Task: estimate the HSE06 result for the iron-boron pair (Fe_i–B_Si) in Si.
Answer: net spin moment (charge +1) 4 μB and net spin moment (charge 0) 3 μB